Simulation summary

Substitutional Pb on the Bi site in kyawthuite (BiSbO₄) (C2/c) was studied in r2SCAN with HSE06 band edges, where its 0–0 transition energy for electron capture starting from charge state 0 equals 2.93 eV, its relaxation energy for electron capture in charge state 0 equals 0.65 eV, its mean phonon energy Eph for capture of an electron by the 0 charge state equals 57 meV, its lower bound on the Huang–Rhys factor S for electron capture in charge state 0 equals 11.3 and its peak photon energy emitted if electron capture by the 0 charge state is radiative equals 2.29 eV.
F on O's site in Sr4RhTaO8 (Cmmm) (site 4i at 0 0.16 0) was studied in r2SCAN with HSE06 band edges, where its zero-phonon line for hole capture in charge state 0 equals 2.31 eV, its reorganisation energy λ for hole capture by a centre of charge 0 equals 1.34 eV, its mean phonon energy ħω for hole capture at q = 0 equals 48 meV, its lower limit of the Huang-Rhys parameter for hole capture at q = 0 equals 27.8, its classical nonradiative hole-trapping barrier (defect charge 0 before capture) equals 0.17 eV and its emission maximum assuming radiative hole capture by a center of charge 0 equals 0.97 eV.
A Ta antisite on the Ag site in cubic silver tantalum sulfide Ag₃TaS₄ (P-43m) was studied in r2SCAN+rVV10 with HSE06 band edges (remark: further charges may be stable), where its 0–0 transition energy for electron capture starting from charge state +1 equals 1.72 eV, its relaxation energy for electron capture in charge state +1 equals 0.08 eV, its peak photon energy emitted if electron capture by the +1 charge state is radiative equals 1.63 eV and its emission linewidth at 300 K for electron capture by the +1 charge state equals 0.16 eV.
An As-site vacancy in trigonal strontium zinc arsenide SrZn₂As₂ (P-3m1) was studied in r2SCAN with HSE06 band edges (remark: further charges may be stable), where its zero-phonon line for hole capture in charge state -1 equals 0.75 eV and its reorganisation energy λ for hole capture by a centre of charge -1 equals 0.60 eV.
Within r2SCAN with HSE06 band edges, substitutional Mg on the Y site in tetragonal Y₄Si₂O₇S₃ (I4₁/amd) (16h site at (0, 0.01, 0.34)) (remark: further charges may be stable) is found to have a 0–0 transition energy for electron capture starting from charge state 0 of 2.60 eV, a relaxation energy for electron capture in charge state 0 of 0.79 eV, a mean phonon energy Eph for capture of an electron by the 0 charge state of 58 meV, a classical barrier for nonradiative electron capture in the 0 charge state of 1.05 eV, a peak photon energy emitted if electron capture by the 0 charge state is radiative of 1.82 eV and an emission linewidth at 300 K for electron capture by the 0 charge state of 0.56 eV.
Substitutional Si on the As site in tetragonal KLi₂AsSe₄ (I-42m) was studied in r2SCAN+rVV10 with HSE06 band edges (remark: further charges may be stable), where its 0–0 transition energy for electron capture starting from charge state 0 equals 0.89 eV, its relaxation energy for electron capture in charge state 0 equals 0.60 eV, its mean phonon energy Eph for capture of an electron by the 0 charge state equals 28 meV, its lower bound on the Huang–Rhys factor S for electron capture in charge state 0 equals 21.7 and its classical barrier for nonradiative electron capture in the 0 charge state equals 0.03 eV.
Within r2SCAN with HSE06 band edges, a Ga interstitial in cubic bismuth gallium oxide Bi₃Ga₅O₁₂ (Ia-3d) (remark: further charges may be stable) is found to have a zero-phonon line for hole capture in charge state +1 of 2.61 eV, a reorganisation energy λ for hole capture by a centre of charge +1 of 1.08 eV, a mean phonon energy ħω for hole capture at q = +1 of 46 meV, a classical nonradiative hole-trapping barrier (defect charge +1 before capture) of 0.55 eV, an emission maximum assuming radiative hole capture by a center of charge +1 of 1.53 eV and a 300 K emission peak width (FWHM) for capture of a VBM hole by the +1 charge state of 0.62 eV.
An In-site vacancy in orthorhombic AgIn₂SbTe₂ (Cmc2₁) was studied in r2SCAN+rVV10 with HSE06 band edges (remark: further charges may be stable), where its zero-phonon line for hole capture in charge state -2 equals 0.26 eV, its reorganisation energy λ for hole capture by a centre of charge -2 equals 0.08 eV, its emission maximum assuming radiative hole capture by a center of charge -2 equals 0.18 eV and its 300 K emission peak width (FWHM) for capture of a VBM hole by the -2 charge state equals 0.15 eV.
Substitutional Cr on the Li site in orthorhombic Li₂GeO₃ (Cmc2₁) was studied in r2SCAN with HSE06 band edges (remark: further charges may be stable), where its 0–0 transition energy for electron capture starting from charge state +2 equals 2.90 eV, its relaxation energy for electron capture in charge state +2 equals 1.28 eV, its mean phonon energy Eph for capture of an electron by the +2 charge state equals 66 meV, its lower bound on the Huang–Rhys factor S for electron capture in charge state +2 equals 19.3, its classical barrier for nonradiative electron capture in the +2 charge state equals 0.51 eV and its peak photon energy emitted if electron capture by the +2 charge state is radiative equals 1.62 eV.
Within r2SCAN with HSE06 band edges, substitutional C on the O site in orthorhombic barium gallium oxide Ba₂Ga₆O₁₁ (Pnnm) (8h site at (0.14, 0.95, 0.16)) (remark: further charges may be stable) is found to have a zero-phonon line for hole capture in charge state +1 of 2.34 eV, a reorganisation energy λ for hole capture by a centre of charge +1 of 1.65 eV, a mean phonon energy ħω for hole capture at q = +1 of 33 meV and a classical nonradiative hole-trapping barrier (defect charge +1 before capture) of 0.07 eV.
Within HSE06, substitutional Mo on the vanadium site in zircon-type ScVO₄ (remark: further charges may be stable) is found to have a zero-phonon line for hole capture in charge state 0 of 3.90 eV, a reorganisation energy λ for hole capture by a centre of charge 0 of 1.21 eV, a mean phonon energy ħω for hole capture at q = 0 of 83 meV, a lower limit of the Huang-Rhys parameter for hole capture at q = 0 of 14.6, a classical nonradiative hole-trapping barrier (defect charge 0 before capture) of 1.50 eV and an emission maximum assuming radiative hole capture by a center of charge 0 of 2.69 eV.
Within r2SCAN with HSE06 band edges, a Cu antisite on the Hf site in monoclinic Cu₂HfTe₂S (C2/m) (remark: further charges may be stable) is found to have a 0–0 transition energy for electron capture starting from charge state -1 of 0.24 eV, a relaxation energy for electron capture in charge state -1 of 0.19 eV, a mean phonon energy Eph for capture of an electron by the -1 charge state of 9 meV, a lower bound on the Huang–Rhys factor S for electron capture in charge state -1 of 21.7 and a classical barrier for nonradiative electron capture in the -1 charge state of 0.00 eV.
A Cd-site vacancy in tetragonal mercury cadmium telluride HgCd₃Te₄ (P-4m2) (Wyck. 2f, x/a = 0.5, y/b = 0.5, z/c = 0.25) was studied in r2SCAN+rVV10 with HSE06 band edges, where its 0–0 transition energy for electron capture starting from charge state +2 equals 0.57 eV and its relaxation energy for electron capture in charge state +2 equals 1.16 eV.
A Ba-site vacancy in orthorhombic Ba₅Si₂N₆ (P2₁2₁2₁) (site 4a: 0.17 0.74 0.23) was studied in r2SCAN with HSE06 band edges, where its 0–0 transition energy for electron capture starting from charge state -1 equals 1.54 eV, its relaxation energy for electron capture in charge state -1 equals 0.55 eV, its mean phonon energy Eph for capture of an electron by the -1 charge state equals 57 meV and its peak photon energy emitted if electron capture by the -1 charge state is radiative equals 0.99 eV.
A P-site vacancy in monoclinic Mg₂Si₂AsP₃ (C2) (Wyckoff site 4c, atomic coordinates 0.25, 0.26, 0.71) was studied in r2SCAN with HSE06 band edges (remark: further charges may be stable), where its zero-phonon line for hole capture in charge state 0 equals 1.04 eV, its reorganisation energy λ for hole capture by a centre of charge 0 equals 0.31 eV, its mean phonon energy ħω for hole capture at q = 0 equals 28 meV, its lower limit of the Huang-Rhys parameter for hole capture at q = 0 equals 11.1, its classical nonradiative hole-trapping barrier (defect charge 0 before capture) equals 0.42 eV and its emission maximum assuming radiative hole capture by a center of charge 0 equals 0.72 eV.
Within r2SCAN+rVV10 with HSE06 band edges, a Cd interstitial in sphalerite-type CdTe (remark: further charges may be stable) is found to have a zero-phonon line for hole capture in charge state +1 of 1.19 eV, a reorganisation energy λ for hole capture by a centre of charge +1 of 0.56 eV, an emission maximum assuming radiative hole capture by a center of charge +1 of 0.63 eV and a 300 K emission peak width (FWHM) for capture of a VBM hole by the +1 charge state of 0.40 eV.
Substitutional Li on the Sr site in monoclinic strontium calcium hafnium oxide Sr₃CaHf₄O₁₂ (Pm) (site 1a: 0.48 0 0.51) was studied in r2SCAN with HSE06 band edges, where its 0–0 transition energy for electron capture starting from charge state 0 equals 5.05 eV, its relaxation energy for electron capture in charge state 0 equals 1.11 eV, its mean phonon energy Eph for capture of an electron by the 0 charge state equals 48 meV, its lower bound on the Huang–Rhys factor S for electron capture in charge state 0 equals 23.0, its classical barrier for nonradiative electron capture in the 0 charge state equals 3.49 eV and its peak photon energy emitted if electron capture by the 0 charge state is radiative equals 3.94 eV.
Within r2SCAN+rVV10 with HSE06 band edges, substitutional F on the S site in chalcostibite CuSbS₂ (Pnma) (Wyckoff site 4c, atomic coordinates 0.38, 0.25, 0.6) (remark: further charges may be stable) is found to have a zero-phonon line for hole capture in charge state -1 of 1.08 eV, a reorganisation energy λ for hole capture by a centre of charge -1 of 0.30 eV, a mean phonon energy ħω for hole capture at q = -1 of 13 meV, a lower limit of the Huang-Rhys parameter for hole capture at q = -1 of 21.9, a classical nonradiative hole-trapping barrier (defect charge -1 before capture) of 0.52 eV and an emission maximum assuming radiative hole capture by a center of charge -1 of 0.79 eV.
Within DD-RSH-CAM, substitutional C on the Al site in wurtzite AlN is found to have a zero-phonon line for hole capture in charge state 0 of 4.53 eV, a reorganisation energy λ for hole capture by a centre of charge 0 of 1.40 eV, a mean phonon energy ħω for hole capture at q = 0 of 80 meV, a lower limit of the Huang-Rhys parameter for hole capture at q = 0 of 17.6, a classical nonradiative hole-trapping barrier (defect charge 0 before capture) of 1.74 eV and an emission maximum assuming radiative hole capture by a center of charge 0 of 3.12 eV.
A Ti-site vacancy in monoclinic barium titanium oxide Ba₂TiO₄ (P2₁/c) was studied in r2SCAN with HSE06 band edges (remark: further charges may be stable), where its 0–0 transition energy for electron capture starting from charge state -3 equals 2.71 eV, its relaxation energy for electron capture in charge state -3 equals 0.99 eV, its mean phonon energy Eph for capture of an electron by the -3 charge state equals 34 meV, its lower bound on the Huang–Rhys factor S for electron capture in charge state -3 equals 29.4, its classical barrier for nonradiative electron capture in the -3 charge state equals 0.75 eV and its peak photon energy emitted if electron capture by the -3 charge state is radiative equals 1.72 eV.
The Au interstitial in orthorhombic Si₂ON₂ (Cmc2₁) was studied in r2SCAN with HSE06 band edges, where its zero-phonon line for hole capture in charge state 0 equals 3.58 eV, its reorganisation energy λ for hole capture by a centre of charge 0 equals 0.98 eV, its mean phonon energy ħω for hole capture at q = 0 equals 65 meV, its lower limit of the Huang-Rhys parameter for hole capture at q = 0 equals 15.0, its classical nonradiative hole-trapping barrier (defect charge 0 before capture) equals 1.73 eV and its emission maximum assuming radiative hole capture by a center of charge 0 equals 2.60 eV.
Substitutional C on the N site in orthorhombic gallium aluminum nitride Ga₂AlN₃ (Imm2) (Wyck. 4d, x/a = 0, y/b = 0.16, z/c = 0.76) was studied in r2SCAN with HSE06 band edges, where its 0–0 transition energy for electron capture starting from charge state 0 equals 2.35 eV, its relaxation energy for electron capture in charge state 0 equals 0.56 eV, its mean phonon energy Eph for capture of an electron by the 0 charge state equals 70 meV, its lower bound on the Huang–Rhys factor S for electron capture in charge state 0 equals 8.0, its classical barrier for nonradiative electron capture in the 0 charge state equals 1.41 eV and its peak photon energy emitted if electron capture by the 0 charge state is radiative equals 1.78 eV.
Within r2SCAN+rVV10 with HSE06 band edges, interstitial V in alpha-V2O5 (Pmmn) (remark: further charges may be stable) is found to have a 0–0 transition energy for electron capture starting from charge state +4 of 1.89 eV, a relaxation energy for electron capture in charge state +4 of 0.45 eV, a mean phonon energy Eph for capture of an electron by the +4 charge state of 73 meV, a lower bound on the Huang–Rhys factor S for electron capture in charge state +4 of 6.2, a classical barrier for nonradiative electron capture in the +4 charge state of 1.14 eV and a peak photon energy emitted if electron capture by the +4 charge state is radiative of 1.44 eV.
Within r2SCAN with HSE06 band edges, substitutional C on the N site in tetragonal Ca₂GeSiN₄ (I-4) is found to have a 0–0 transition energy for electron capture starting from charge state 0 of 3.11 eV, a relaxation energy for electron capture in charge state 0 of 0.73 eV, a mean phonon energy Eph for capture of an electron by the 0 charge state of 67 meV, a classical barrier for nonradiative electron capture in the 0 charge state of 1.93 eV, a peak photon energy emitted if electron capture by the 0 charge state is radiative of 2.38 eV and an emission linewidth at 300 K for electron capture by the 0 charge state of 0.56 eV.
A La-site vacancy in hexagonal La₃CoWO₆S₃ (P6₃/m) was studied in r2SCAN with HSE06 band edges (remark: further charges may be stable), where its 0–0 transition energy for electron capture starting from charge state -2 equals 1.06 eV, its relaxation energy for electron capture in charge state -2 equals 0.38 eV, its mean phonon energy Eph for capture of an electron by the -2 charge state equals 36 meV, its lower bound on the Huang–Rhys factor S for electron capture in charge state -2 equals 10.7, its classical barrier for nonradiative electron capture in the -2 charge state equals 0.30 eV and its peak photon energy emitted if electron capture by the -2 charge state is radiative equals 0.68 eV.
Substitutional Cl on the S site in monoclinic AsS₂ (P2₁) (site 2a: 0.32 0.51 0.44) was studied in r2SCAN+rVV10 with HSE06 band edges, where its 0–0 transition energy for electron capture starting from charge state 0 equals 1.19 eV, its relaxation energy for electron capture in charge state 0 equals 0.56 eV, its mean phonon energy Eph for capture of an electron by the 0 charge state equals 28 meV, its lower bound on the Huang–Rhys factor S for electron capture in charge state 0 equals 20.1, its classical barrier for nonradiative electron capture in the 0 charge state equals 0.18 eV and its peak photon energy emitted if electron capture by the 0 charge state is radiative equals 0.63 eV.
Within r2SCAN with HSE06 band edges, interstitial H in LiNbO3-type MgTiO3 (R3c) is found to have a zero-phonon line for hole capture in charge state 0 of 4.22 eV, a reorganisation energy λ for hole capture by a centre of charge 0 of 0.84 eV, a mean phonon energy ħω for hole capture at q = 0 of 83 meV, a lower limit of the Huang-Rhys parameter for hole capture at q = 0 of 10.2, a classical nonradiative hole-trapping barrier (defect charge 0 before capture) of 3.36 eV and an emission maximum assuming radiative hole capture by a center of charge 0 of 3.37 eV.
Within r2SCAN+rVV10 with HSE06 band edges, a Ge-site vacancy in monoclinic PdGeO₄ (C2/m) is found to have a zero-phonon line for hole capture in charge state -1 of 1.86 eV, a reorganisation energy λ for hole capture by a centre of charge -1 of 0.34 eV, a mean phonon energy ħω for hole capture at q = -1 of 45 meV, a lower limit of the Huang-Rhys parameter for hole capture at q = -1 of 7.6, a classical nonradiative hole-trapping barrier (defect charge -1 before capture) of 1.67 eV and an emission maximum assuming radiative hole capture by a center of charge -1 of 1.52 eV.
Within r2SCAN+rVV10 with HSE06 band edges, substitutional I on the Te site in orthorhombic cesium telluride Cs₂Te₂ (Pbam) is found to have a 0–0 transition energy for electron capture starting from charge state 0 of 0.93 eV, a relaxation energy for electron capture in charge state 0 of 0.66 eV, a mean phonon energy Eph for capture of an electron by the 0 charge state of 8 meV, a lower bound on the Huang–Rhys factor S for electron capture in charge state 0 of 86.2 and a classical barrier for nonradiative electron capture in the 0 charge state of 0.03 eV.
Within r2SCAN with HSE06 band edges, O vacancy in β-Ca2SiO4 (P21/c) (site 4e at 0.15 0.17 0.14) is found to have a zero-phonon line for hole capture in charge state -1 of 6.14 eV, a reorganisation energy λ for hole capture by a centre of charge -1 of 1.13 eV, a mean phonon energy ħω for hole capture at q = -1 of 61 meV, a lower limit of the Huang-Rhys parameter for hole capture at q = -1 of 18.4, a classical nonradiative hole-trapping barrier (defect charge -1 before capture) of 5.54 eV and an emission maximum assuming radiative hole capture by a center of charge -1 of 5.01 eV.
Substitutional Fe on the Zn site in orthorhombic zinc tantalum nitride Zn₂TaN₃ (Cmc2₁) was studied in r2SCAN with HSE06 band edges, where its zero-phonon line for hole capture in charge state 0 equals 2.04 eV, its reorganisation energy λ for hole capture by a centre of charge 0 equals 0.45 eV, its mean phonon energy ħω for hole capture at q = 0 equals 64 meV, its lower limit of the Huang-Rhys parameter for hole capture at q = 0 equals 7.1 and its emission maximum assuming radiative hole capture by a center of charge 0 equals 1.59 eV.